Simulation summary

| Compound | Symmetry | Theory | Remark | Result |
|---|---|---|---|---|
| rubidium magnesium neptunium oxide Rb2MgNp3O12 | R-3m | DFT-r2SCAN | - | cell volume (hexagonal axes) 935.3 Å³; number of formula units Z 3; volume per atom 17.32 Å³ |
| potassium copper selenide K3Cu8Se6 | C2/m | DFT-r2SCAN | - | unit-cell volume (Z = 2) 688.5 Å³; volume per atom 20.25 Å³ |
| normal spinel Mg2SnO4 | - | HSEsol | - | unit cell volume 615.4 Å³; number of formula units Z 8; volume per atom 10.99 Å³ |
| scandium titanium arsenide ScTiAs2 | C2/m | PET-MAD-S 1.6 (machine-learned potential) | - | unit-cell volume 610.9 Å³; number of formula units Z 8 |
| Y4AsP2 | C2/c | DFT-r2SCAN | - | unit cell volume 725.5 Å³; number of formula units Z 4 |
| La4Fe2AlGaC2 | I4/mmm | DFT-HSE06 | doubtful | cell volume V 452.6 Å³; number of formula units Z 2 |
| gallium aluminum arsenide Ga2AlAs3 | P6_3mc | PBEsol+D3(BJ) | - | cell volume 265.6 Å³; number of formula units Z 2 |
| lead cadmium tin telluride Pb2CdSnTe4 | P4mm | PET-OMAD-S (machine-learned potential) | - | unit cell volume (Z = 1) 249.9 Å³ |
| Ti2BC | C2/m | DFT-r2SCAN | - | unit-cell volume (128 atoms) 1375 Å³ |
| SrPd2SiP | I4mm | r2SCAN-L | - | unit-cell volume 181.9 Å³; number of atoms in the cell 10 |
| intermetallic ZrHf4Co | P4/mmm | DFT-PBEsol | - | cell volume V 116.3 Å³; number of atoms in the cell 6 |
| Li5AgAs2 | R3m | r2SCAN+rVV10 | - | volume of the conventional unit cell (hexagonal axes, 24 atoms) 354.2 Å³ |
| strontium mercury fluoride SrHgF4 | I4_1/amd | DFT-r2SCAN | - | conventional cell volume (24 atoms) 364.8 Å³ |
| K4Ag2SbBi | Amm2 | DFT-PBE | - | unit cell volume (Z = 2) 575.7 Å³ |
| gold copper oxide AuCuO2 | R-3m | WC | - | unit cell volume (hexagonal axes) 167.7 Å³; number of formula units Z 3 |
| KPbTlBr6 | P312 | DFT-PBEsol | - | unit cell volume (Z = 1) 336.4 Å³ |